We ran SevenNet-0 (machine-learned potential) on bixbyite In₂O₃ [Ia3̄, #206] and found that its volume of the conventional unit cell (Z = 16) is 1092 Å³.